DFT results

With r2SCAN+U, we obtain for MnSb2O6 (space group P-31m) a unit cell volume of 110.0 Å³ and a number of atoms in the cell of 9.
Calculations on ScGa(BO3)2 (space group R-3, no. 148) with r2SCAN+rVV10 yield a unit cell volume (hexagonal axes) of 276.3 Å³, a number of atoms in the cell of 30 and a volume per atom of 9.210 Å³.